{"compound": "NiGaBO4", "space_group": "Cmcm", "method": "r2SCAN+U", "paramagnetic Curie temperature θ_p [K]": -24}
{"compound": "Li₂MnFe(BO₃)₂", "space_group": "Cc", "method": "r2SCAN+U", "paramagnetic Curie temperature θ_p [K]": 7.9}
{"compound": "Na2TcF6", "space_group": "P-3m1", "method": "r2SCAN", "paramagnetic Curie temperature θ_p [K]": -14}
{"compound": "CrO(PO₄)", "space_group": "Cc", "method": "r2SCAN+U", "paramagnetic Curie temperature θ_p [K]": -8.7}